First-principles data

According to MACE-MPA-0 (machine-learned potential), Ag₃NbSeTe₃ in Ima2 has a relative energy vs. R3m ordering of 2.655 meV per atom.